Computed values

dolomite (CaMgC2O6) was studied in r2SCAN meta-GGA, where its C15 equals -13.9 GPa.
Within r2SCAN meta-GGA, CoLi7N4 [P42/nmc] is found to have an average electron effective mass of 1.80 m_0.
SiSSe [Ima2] ((010)-plane biaxial strain: -1%) was studied in rVV10 (remark: doubtful: it relaxed to a cell whose proportions differ from the given one's by over 8%), where its lowest zone-centre optic mode frequency (negative when imaginary) equals 67.59 cm^-1.
Within r2SCAN meta-GGA, Sr2Nb2O7 [C2/m] is found to have a phonon contribution to the Helmholtz free energy (T = 50 K) of 62 meV per atom, a phonon contribution to the Helmholtz free energy (T = 100 K) of 59 meV per atom, a phonon contribution to the Helmholtz free energy (T = 200 K) of 47 meV per atom, a phonon contribution to the Helmholtz free energy (T = 298 K) of 27 meV per atom, a phonon contribution to the Helmholtz free energy (T = 600 K) of -73 meV per atom and a phonon contribution to the Helmholtz free energy (T = 1000 K) of -260 meV per atom.